Computed values

When a Co6 Fe1 Zn3(100) slab (P2_1/m) is calculated with RPBE, the adsorption energy of O by RPBE is -0.05 eV, the adsorption energy of CO by RPBE is -1.45 eV and the adsorption energy of O less that of CO by RPBE is 1.41 eV.